According to r²SCAN, BaPtCuAl5 (space group Imm2) has a mean Bader basin volume (Ba) of 25.4 Å³, a mean Bader basin volume (Pt) of 38.5 Å³, a mean Bader basin volume (Cu) of 27.0 Å³ and a mean Bader basin volume (Al) of 12.7 Å³. At the r²SCAN level, ThPa3O8 (space group R-3m) shows a net moment of 0.25 μB per atom. According to r²SCAN+rVV10, monolayer α-In2Se3 (tetrahedral In down) on Sb(0001) has a unrelaxed work of separation of 0.225 J/m², a spacing of 3.531 Å, a work function of the contact of 4.022 eV and a change of vacuum level on adding the sheet of 1.514 eV. At the r²SCAN+rVV10 with HSE06 band edges level, Sc2O3(110) contacted by PtSe2(0001) (remark: this method failed a lab check: a barrier's change between two metals on one substrate) shows an electron barrier of 3.62 eV and a hole barrier of 2.07 eV. According to r²SCAN with HSE06 band edges, a vacancy on the bismuth sublattice (v_{Bi}) in Bi25VO40 (space group C2) (growth environment most conducive to this defect, lattice site 4c (0.25, 0.05, 0.43)) has a formation energy with Fermi level at valence band top (charge +3) of 1.53 eV, a formation energy with Fermi level at valence band top (charge +2) of 1.91 eV and a formation energy with Fermi level at valence band top (charge -3) of 5.71 eV. At the HSE level, TmCuSn (space group P6_3/mmc) shows a undoped Seebeck coefficient (a, 300 K) of -4 μV/K, a undoped Seebeck coefficient (a, 600 K) of -8 μV/K, a undoped Seebeck coefficient (a, 900 K) of -12 μV/K, a undoped Seebeck coefficient (c, 300 K) of 8 μV/K, a undoped Seebeck coefficient (c, 600 K) of 13 μV/K and a undoped Seebeck coefficient (c, 900 K) of 17 μV/K. At the r²SCAN level, cesium fluorosilicate (Cs2SiF6) (space group Fm-3m) shows a lowest optical phonon at the zone centre (negative if imaginary) of 67.60 cm⁻¹. At the LDA (VWN) level, Au2Al (space group P-62m) shows a density of states within about 0.2 eV of the Fermi level of 0.339 states/eV per atom. At the HSE level, a thin film exposing the (010) face of TaPt2Si3 (approximately 9 Å thick, indexed in the ordered unit cell, with V on the outermost Ta sites) shows a computed band gap of 0.00 eV. At the r²SCAN level, Ca2Rh4GaGe3 (space group P-4m2) shows a field gradient Vzz (Ca) of 0.71 ×10²¹ V/m², a field gradient's asymmetry (Ca) of 0.20, a quadrupole coupling size (Ca) of 0.700 MHz, a highest NQR line (Ca) of 0.149 MHz, a field gradient Vzz (Ga) of -2.30 ×10²¹ V/m² and a field gradient's asymmetry (Ga) of 0.00. At the r²SCAN level, Ta5NbC6 (space group P-62m) shows a density of 12.21 g/cm³, a mean distance to the nearest neighbour of 2.166 Å, a lattice constant a of 5.291 Å, a lattice constant c of 5.999 Å, a mean distance from Ta to its 3 nearest neighbours of 2.180 Å and a mean distance from Nb to its 3 nearest neighbours of 2.174 Å. At the r²SCAN level, electron self-trapping in chalcopyrite silver aluminium selenide (remark: no self-trapped carrier was found) shows a trapping energy of 0.00 eV. At the r²SCAN level, Li3CuS2 (space group Ibam) shows a distance to the next valence band of 0.36 eV. At the PET-OMAD-S (machine-learned potential) level, Ga6NP4As (space group P3m1) shows a shear modulus (Hill average) of 42.02 GPa, a Young's modulus (Hill average) of 107.8 GPa, an elastic constant C11 of 140.4 GPa, an elastic constant C12 of 58.12 GPa, an elastic constant C13 of 43.96 GPa and an elastic constant C33 of 171.7 GPa. According to r²SCAN, Nb4Zn (space group Fmmm) has a resistivity times mean free path along worst axis of 13.2 ×10⁻¹⁶ Ω m². At the HSE level, UO2Br2·3H2O (space group P2_1/c) shows a computed band gap of 3.36 eV. According to vdW-DF-cx, TlCdFBr2 (space group P2_1/m) ((001) biaxial strain, ε = +1%) has a computed smallest direct gap of 3.188 eV. At the r²SCAN+rVV10 level, a Cu3Sn(100)/Ta2O5(100) junction shows a shortest distance across of 2.07 Å and an interface dipole of 0.07 eV. At the GGA-PBEsol level, Co5PtCu (space group I4mm) ([110], [001] shear strain component = +2.25%) shows a net moment of 1.22 μB per atom. According to r²SCAN, the (100) surface of ThPtSn (space group F-43m) (ending in Pt over ThSn and, on the other side, ending in ThSn over Pt) has a mean surface energy of 1.36 J/m² and a mean tensile surface stress averaged over directions of 0.4 N/m. At the r²SCAN level, Zn8GaAl2 (space group C2/m) shows a reflectance (450 nm) of 80 %, a reflectance (550 nm) of 76 %, a reflectance (633 nm) of 88 % and a reflectance (650 nm) of 90 %. At the r²SCAN+rVV10 level, AlB2N3 (space group Cm) (-1% uniaxial strain parallel to [100]) shows a longest distance from Al to its first shell of neighbours of 1.910 Å and a mean transverse strain of 0.069 %. At the r²SCAN+rVV10 level, C14H10F6N2 (space group P-1) shows an electrons per atom (filled shells, C 2p) of 2.5, a band centre from the valence band top (filled shells, C 2p) of -5.47 eV, an electrons per atom (filled shells, H 1s) of 0.6, a band centre from the valence band top (filled shells, H 1s) of -5.31 eV, an electrons per atom (filled shells, N 2p) of 3.4 and a band centre from the valence band top (filled shells, N 2p) of -4.04 eV. According to r²SCAN, TiNiAs (space group Pnma) has a superconducting temperature at other mu star (0.10) of 0.92 K and a superconducting temperature at other mu star (0.16) of 0.14 K.